Computed values

PBEsol+DMFT predicts that CaPdCuGa2 (I-4m2) has a Sommerfeld coefficient γ of 5.020 mJ/(mol K²).

PBEsol+DMFT gives Al₄MoPt₂Ti (Pmm2, orthorhombic) a Sommerfeld coefficient γ of 15.768 mJ/(mol K²).

PBEsol+DMFT gives the AgRhTe₄(100) surface (P2/m, monoclinic) (5.1 Å film) a Sommerfeld coefficient γ of 10.224 mJ/(mol K²).

PBEsol+DMFT gives dicobalt silicide (Co2Si) (Fm3̄m, cubic) (on the lattice of Ir2Si) a Sommerfeld coefficient γ of 27.204 mJ/(mol K²).

PBEsol+DMFT gives CoGa₂Ni (P4/mmm, tetragonal) a Sommerfeld coefficient γ of 6.640 mJ/(mol K²).

PBEsol+DMFT predicts that Ti8Fe6IrRh (I4/mmm) has a Sommerfeld coefficient γ of 40.82 mJ/(mol K²).

PBEsol+DMFT predicts that Co₂Ge₃Ni₅Si (P3m1, trigonal) (+5.4% shear strain between [1-100] and [11-20]) has a Sommerfeld coefficient γ of 18.55 mJ/(mol K²).

PBEsol+DMFT gives Co₃Pd₂Pt₃ (P3m1, trigonal) a Sommerfeld coefficient γ of 209.92 mJ/(mol K²).

PBEsol+DMFT gives AsB₄Mo₁₀P (I422, tetragonal) a Sommerfeld coefficient γ of 29.12 mJ/(mol K²).

PBEsol+DMFT predicts that Co₄Ir₃Rh (P4mm, tetragonal) (at 4.5 GPa) has a Sommerfeld coefficient γ of 109.84 mJ/(mol K²).

PBEsol+DMFT gives Ti2TaBi (P4/mmm) a Sommerfeld coefficient γ of 8.460 mJ/(mol K²).

PBEsol+DMFT predicts that CsLaNaO₆Ru (F4̄3m, cubic) has a Sommerfeld coefficient γ of 23.22 mJ/(mol K²).

PBEsol+DMFT predicts that the chrome carbide(110) surface (Cr3C2) (Cmcm, orthorhombic) (5.3 Å film) has a Sommerfeld coefficient γ of 13.480 mJ/(mol K²).

PBEsol+DMFT predicts that a thin film exposing the (110) face of CrIr₄ (about 8 Å thick ({210} on the underlying cubic axes), with Au for the outermost Ir) has a Sommerfeld coefficient γ of 31.165 mJ/(mol K²).

PBEsol+DMFT predicts that Al₂Co₂Ti (I4/mmm, tetragonal) (at 6 GPa) has a Sommerfeld coefficient γ of 31.045 mJ/(mol K²).

PBEsol+DMFT gives the GeTaV(100) surface (P4/nmm, tetragonal) (5.4 Å film) a Sommerfeld coefficient γ of 6.744 mJ/(mol K²).

PBEsol+DMFT predicts that Ti2InN (R-3m) has a Sommerfeld coefficient γ of 7.888 mJ/(mol K²).

PBEsol+DMFT gives pentlandite-type Co₉Se₈ a Sommerfeld coefficient γ of 28.14 mJ/(mol K²).

PBEsol+DMFT predicts that HfPtRuSc (F4̄3m, cubic) has a Sommerfeld coefficient γ of 6.764 mJ/(mol K²).

PBEsol+DMFT predicts that AlFeTl (I4mm, tetragonal) (on the lattice of FeGeAl) has a Sommerfeld coefficient γ of 5.334 mJ/(mol K²).

PBEsol+DMFT predicts that NiPSbZr₂ (P6₃/mmc, hexagonal) (+2.4% biaxial strain in the (0001) plane) has a Sommerfeld coefficient γ of 4.575 mJ/(mol K²).

PBEsol+DMFT predicts that the AgAlCo₂(112̄0) surface (P6̄m2, hexagonal) (5.3 Å film) has a Sommerfeld coefficient γ of 110.20 mJ/(mol K²).

PBEsol+DMFT gives IrRh2Co2Ni3 (Fmmm) a Sommerfeld coefficient γ of 101.84 mJ/(mol K²).

PBEsol+DMFT predicts that Ni3Cu5 (Fmmm) has a Sommerfeld coefficient γ of 23.616 mJ/(mol K²).